Calculated properties

## Li3Fe3PdO8 (R-3m)
r2SCAN results
cell volume V (hexagonal axes, 45 atoms): 440.9 Å³

## MgAl$_{6}$SiAs$_{8}$ (Pmn2$_{1}$)
r2SCAN results
cell volume V: 735.4 Å³
number of formula units Z: 2

## MgBeC (P6$_{3}$/mmc)
r2SCAN results
cell volume V (6 atoms): 57.00 Å³

## ordered Hf$_{0.5}$Ti$_{0.5}$SeTe (P$\bar{3}$m1)
rev-vdW-DF2 results
cell volume V: 151.4 Å³
number of atoms in the cell: 6
volume per atom: 25.23 Å³

## rock-salt hafnium(III) nitride (Fm$\bar{3}$m)
PBE results
cell volume V (8 atoms): 93.81 Å³

## zirconium(IV) molybdate (ZrMo$_{2}$O$_{8}$) (P$\bar{3}$m1)
PBE+D3(BJ) results
cell volume V (Z = 1): 177.2 Å³

## TiSi$_{2}$O$_{6}$ (C2)
rigid-ion Morse (force field) results
cell volume V (Z = 2): 258.6 Å³

## beta-bismuth tetratitanate
r2SCAN results
cell volume V (34 atoms): 414.8 Å³

## Cu$_{5}$SbAsO$_{10}$ (P1)
MACE-MPA-0 (machine-learned potential) results
cell volume V (17 atoms): 215.6 Å³

## Au$_{2}$Tl$_{3}$Ga (Fmm2)
PBE results
cell volume V: 599.6 Å³
number of atoms in the cell: 24
volume per atom: 24.98 Å³

## ZrTa$_{2}$Hf$_{3}$ (P4/mmm)
HSE03 results
cell volume V: 126.8 Å³
number of formula units Z: 1
volume per atom: 21.13 Å³

## InScAl$_{2}$O$_{6}$ (P2$_{1}$/c)
MACE-MPA-0 (machine-learned potential) results
cell volume V: 224.3 Å³
number of formula units Z: 2

## Ti$_{4}$MnPd$_{3}$ (P4/mmm)
BEEF-vdW results
cell volume V (8 atoms): 122.2 Å³

## Li$_{3}$LaPAs (P3m1)
AM05 results
cell volume V: 109.9 Å³
number of formula units Z: 1
volume per atom: 18.31 Å³

## ScZnIn (P6$_{3}$mc)
r2SCAN results
cell volume V (Z = 2): 120.5 Å³

## Zr5Pt2In4 (Pbam)
r2SCAN results
cell volume V (22 atoms): 460.0 Å³

## Na$_{2}$Pt (P6$_{3}$/mmc)
LDA results
cell volume V (6 atoms): 115.5 Å³

## Na2CuPd2O6 (C2/m)
r2SCAN results
cell volume V: 258.5 Å³
number of formula units Z: 2

## weberite-type La$_{3}$TaO$_{7}$
r2SCAN results
cell volume V: 660.0 Å³
number of formula units Z: 4

## diamond cubic elemental silicon (Fd$\bar{3}$m)
GFN1-xTB (tight binding) results
cell volume V: 175.9 Å³
number of atoms in the cell: 8

## Sn6SSeTe4 (Cm)
PBEsol results
cell volume V: 699.2 Å³
number of formula units Z: 2
volume per atom: 29.13 Å³

## MgV$_{2}$O$_{2}$F$_{6}$ (C2)
r²SCAN+U results
cell volume V (Z = 2): 279.0 Å³
volume per atom: 12.68 Å³

## Sc$_{5}$Hf$_{3}$As$_{8}$ (R$\bar{3}$m)
HSE06 results
cell volume V (hexagonal axes, Z = 3): 960.7 Å³

## In2GaAl2BAs6 (Cm)
PBEsol results
cell volume V: 544.7 Å³
number of atoms in the cell: 24

## pyrite-type palladium disulfide (Pa$\bar{3}$)
SevenNet-0 (machine-learned potential) results
cell volume V (12 atoms): 207.1 Å³

## BaLa$_{2}$Ag (P4mm)
WC results
cell volume V: 136.3 Å³
number of formula units Z: 1

## Sr$_{3}$Sc$_{4}$O$_{9}$ (R3)
HSE06 results
cell volume V (hexagonal axes, 48 atoms): 655.7 Å³

## scandium(III) phosphate (ScPO$_{4}$) (Cmmm)
MACE-MPA-0 (machine-learned potential) results
cell volume V (12 atoms): 116.6 Å³
volume per atom: 9.717 Å³

## CsGaSe$_{2}$-mC16
HSEsol results
cell volume V (16 atoms): 537.3 Å³

## InAl$_{3}$P$_{3}$Sb (P3m1)
PBEsol results
cell volume V: 189.4 Å³
number of formula units Z: 1

## BaPtAuSb$_{2}$ (P2$_{1}$/m)
r²SCAN+rVV10 results
cell volume V (10 atoms): 249.4 Å³

## TiCu$_{2}$Ga (Fm$\bar{3}$m)
r²SCAN-L results
cell volume V: 214.3 Å³
number of atoms in the cell: 16